| Crystal | Symmetry | Theory | Sommerfeld coefficient γ [mJ/(mol K²)] |
|---|---|---|---|
| vulcanite CuTe | Pmmn | PBEsol with the coupling to phonons | 2.57 |
| CuAl4 | P4/mcc | PBEsol with the coupling to phonons | 7.48 |
| Mo$_5$Re$_3$ | Im$\bar{3}$m | PBEsol with the coupling to phonons | 38.01 |
| ZrBi2 | I4/mcm | PBEsol with the coupling to phonons | 2.04 |
| NiAsSe | P2$_1$3 | PBEsol with the coupling to phonons | 4.26 |
| A15 Mo$_3$Si | - | PBEsol with the coupling to phonons | 5.87 |
| Zr$_2$Cu$_2$Ga | P4/mbm | PBEsol with the coupling to phonons | 11.77 |
| CaLa3P2Se2 | R-3m | PBEsol with the coupling to phonons | 3.97 |